| Formula | Symmetry | Theory | Net moment [μB per atom] |
|---|---|---|---|
| SnEuF<sub>7</sub> | P2<sub>1</sub>/c | r2SCAN | 0.67 |
| Ti3AlC | P4/mbm | r2SCAN | 0.00 |